{"formula": "NaBaCdP", "sg": "P4/nmm", "xc": "r2SCAN", "conventional cell volume [Å³]": 234.0, "number of atoms in the cell": 8}
{"formula": "Na2MgGeO4", "sg": "C2221", "xc": "r2SCAN", "volume of the conventional unit cell (32 atoms) [Å³]": 434.9}
{"formula": "ZnN", "sg": "F4̄3m", "xc": "rSCAN", "unit cell volume [Å³]": 92.39, "number of formula units Z": 4, "volume per atom [Å³]": 11.55}
{"formula": "TaC", "sg": "P6̄2m", "xc": "rev-vdW-DF2", "volume of the conventional unit cell (Z = 3) [Å³]": 72.09}
{"formula": "La₃YO₆", "sg": "Ia3̄", "xc": "HSE06", "cell volume V [Å³]": 1391, "number of formula units Z": 8}
{"formula": "YScRh2Te2", "sg": "P-4m2", "xc": "PBEsol", "unit-cell volume (Z = 1) [Å³]": 128.0}
{"formula": "Na₂FeAlMo₂O₁₀", "sg": "P1̄", "xc": "r2SCAN+U", "cell volume V (16 atoms) [Å³]": 193.0}
{"formula": "GaOsO₄", "sg": "I4₁md", "xc": "r2SCAN", "cell volume (24 atoms) [Å³]": 250.1}
{"formula": "Sc₃ZrO", "sg": "P4/mmm", "xc": "r2SCAN+rVV10", "conventional cell volume [Å³]": 93.50, "number of atoms in the cell": 5, "volume per atom [Å³]": 18.70}
{"formula": "diamond-cubic Ge", "sg": "Fd3̄m", "xc": "PET-MAD-S 1.6 (machine-learned potential)", "conventional cell volume [Å³]": 184.0, "number of atoms in the cell": 8, "volume per atom [Å³]": 23.01}
{"formula": "K₂Zn(CN)₄", "sg": "Fd3̄m", "xc": "r2SCAN0", "cell volume (88 atoms) [Å³]": 1958}
{"formula": "MgBeTe₂", "sg": "Pmc2₁", "xc": "r2SCAN+rVV10", "volume of the conventional unit cell (8 atoms) [Å³]": 220.8}